[r2SCAN+rVV10] ZrNb2Te6 [C2/m]: mean Bader basin volume (Zr) = 15.0 Å³, mean Bader basin volume (Nb) = 15.8 Å³, mean Bader basin volume (Te) = 34.3 Å³